## AsGaNa in C2/m, no. 12, -1% biaxial strain in the (001) plane
B3LYP results
lowest ω_opt(Γ) (< 0 if imaginary): 83.05 cm⁻¹

## Be5Rh6Ta in Immm, no. 71
DFT-r2SCAN results
400–700 nm absorption cross section per volume of a sphere in water in the small-particle limit: 13 μm²/μm³
700–1350 nm absorption cross section per volume of a sphere in water in the small-particle limit: 6.2 μm²/μm³

## BaF8Pb2Ra in P4/mmm, no. 123
PBE0-1/3+SOC results
polycrystalline transverse sound velocity: 1.889 km/s
θ_D from the mean sound velocity: 236.6 K

## La3Cu4Ge4 in Immm
DFT-r2SCAN results
electronic density of states at the Fermi level N(E_F): 0.38 per eV per atom

## aluminum magnesium boride in Imma, no. 74, at 300 K
DFT-r2SCAN results
Λ_median of heat-carrying phonons: 29 nm
median velocity of the phonons responsible for heat conduction: 6.7 km/s
median lifetime of heat-carrying phonons: 4.8 ps

## ordered Mg0.75Hg0.25Se in Pmn21, no. 31, self-trapped hole (STH)
r2SCAN+rVV10 results
E_ST: 0.11 eV
energy level above the valence band maximum: 0.98 eV
lattice distortion energy: 0.87 eV

## NbMo4PtAl2 in Pm
DFT-HSE06 results
computed bandgap: 0.00 eV

## IGZO in P2/m, no. 10, Si incorporated on the Ga sublattice neighboring a Ga vacancy, an ordered alloy
DFT-HSE06 results
remark: the host may rearrange around Si_Ga–v_Ga(+1); Si_Ga–v_Ga can rearrange into a lower defect
(+/2−) thermodynamic transition level above the valence band edge: 1.41 eV
(+/2−) thermodynamic transition level below the conduction band edge: 1.57 eV

## FrHMnO10P3 in C2, no. 5
r2SCAN+U results
electron effective mass m_n* (density of states): 1.6 m_0
N_c at 300 K: 5e+19 per cm³
energy distance to the next-lowest conduction band with the same spin orientation: 2.70 eV
hole effective mass: 5.1 m_0
hole density-of-states effective mass: 4.5 m_0
hole effective density of states (Nv) at 300 K: 2.4e+20 per cm³

## F-43m ThNiSn(110) on Fm-3m CaF2(110)
r2SCAN+rVV10 with HSE06 band edges results
valence band lineup (ThNiSn measured from CaF2): 6.49 eV
conduction band lineup (ThNiSn measured from CaF2): -2.77 eV

## IrPdPt2 in P4/mmm
DFT-r2SCAN results
450 nm reflectance: 73 %
550 nm reflectance: 77 %
633 nm reflectance: 78 %
650 nm reflectance: 78 %

## (1 2 3)-oriented Ag2AlBO4 surface in I-4, no. 82, terminated by O (out of AgO), with O, BO, Al and Ag beneath, from the bulk band edges
DFT-HSE06 results
E_vac − E_CBM: 4.90 eV